First-principles data

formula; space group; functional; remark; result
NbSiCSn; Pmm2; rev-vdW-DF2; -; "unit cell volume (4 atoms) 67.85 Å³; volume per atom 16.96 Å³"
Sn2Te2SeS; Pm; AM05; -; unit cell volume (6 atoms) 177.9 Å³
AlInZnZr; Pmmm, No. 47; optPBE-vdW; -; "unit cell volume 75.66 Å³; number of atoms in the cell 4"
InGaAlN3; P3m1; PET-MAD-S 1.6+D3(BJ) (machine-learned potential); -; "unit cell volume (Z = 1) 73.66 Å³; volume per atom 12.28 Å³"
Ge₂Te₃; P3̄1m, No. 162; r2SCAN+rVV10; -; unit cell volume (Z = 2) 294.9 Å³
PbTe₂Zn; P4/mmm, No. 123; PET-OMat-S (machine-learned potential); -; "unit cell volume 224.9 Å³; number of formula units Z 2"
CoHf₃NbSb₂Ti₂; Amm2, No. 38; optB88-vdW; -; unit cell volume (18 atoms) 347.8 Å³
HfNiSi₃; Cmmm, No. 65; PET-OMat-S (machine-learned potential); -; "unit cell volume 297.7 Å³; number of atoms in the cell 20; volume per atom 14.89 Å³"
Mg₂Pt₃Sc; P4/mmm, No. 123; MACE-MPA-0 (machine-learned potential); -; unit cell volume (Z = 1) 99.41 Å³
GaAsSSe3; P1; HSE; -; unit cell volume (6 atoms) 165.9 Å³
Au₅Cd; P6̄2m, No. 189; r2SCAN+SOC; -; "unit cell volume (Z = 1) 106.2 Å³; volume per atom 17.70 Å³"
Ba₂O₆SbZn; Fm3̄m, No. 225; r²SCAN; -; unit cell volume (40 atoms) 550.8 Å³
Ge₂Lu₂O₅; P3̄m1, No. 164; GGA-PBE; doubtful; "unit cell volume 137.0 Å³; number of formula units Z 1"
C₂N₂S₂Sr; C2/c, No. 15; GGA-PBEsol; -; "unit cell volume 519.7 Å³; number of formula units Z 4"
Nb₆NiPt; Pm3̄, No. 200; GGA-PBEsol; -; unit cell volume (8 atoms) 131.6 Å³
Rh₂Ta; P2₁/m, No. 11; GGA-PBEsol; -; "unit cell volume 88.54 Å³; number of atoms in the cell 6"
BiCsO₂; P2₁/c, No. 14; r2SCAN+rVV10; -; "unit cell volume 362.7 Å³; number of atoms in the cell 16; volume per atom 22.67 Å³"
NiSn₅Y₃; P6̄2m, No. 189; GGA-PBEsol; -; "unit cell volume (Z = 1) 212.7 Å³; volume per atom 23.63 Å³"
NNi₂; P4/mmm, No. 123; r²SCAN; -; "unit cell volume 27.99 Å³; number of formula units Z 1"
CaHfN2; P4/nmm; r2SCAN+SOC; -; "unit cell volume 125.4 Å³; number of formula units Z 2; volume per atom 15.68 Å³"
CFN; P4/nmm, No. 129; DFT-LDA; -; "unit cell volume (Z = 2) 89.59 Å³; volume per atom 14.93 Å³"
Fe₂Ge₃Ti₄; Amm2, No. 38; GGA-PBE; -; "unit cell volume (Z = 2) 267.8 Å³; volume per atom 14.88 Å³"
BaMgZn2Al2; P-3m1; MACE-MPA-0 (machine-learned potential); -; "unit cell volume 139.2 Å³; number of formula units Z 1"
NaCl-type CaSe; -; DFT-LDA; -; "unit cell volume 194.2 Å³; number of atoms in the cell 8"
CdNi₂Sr; R3̄m, No. 166; TM; -; "unit cell volume (hexagonal axes) 252.2 Å³; number of atoms in the cell 12"
antifluorite K₂Se; -; r²SCAN; -; unit cell volume (12 atoms) 453.4 Å³
Nb4Pt; I4/m; GGA-PBEsol; -; "unit cell volume 169.7 Å³; number of formula units Z 2"
Al₅Eu₅Sn; P6̄m2, No. 187; PBE+U; -; "unit cell volume 304.9 Å³; number of formula units Z 1"
O₇SbVZr; P2₁/m, No. 11; r2SCAN+rVV10; -; "unit cell volume 285.4 Å³; number of atoms in the cell 20"
PtS₆SnTa; Cm, No. 8; r2SCAN+rVV10; -; unit cell volume (18 atoms) 378.4 Å³
NiOsSc₂; P4/mmm, No. 123; HSE; -; unit cell volume (4 atoms) 64.50 Å³
Si₃Sn; Fm3̄m, No. 225; WC; -; "unit cell volume 283.8 Å³; number of formula units Z 4"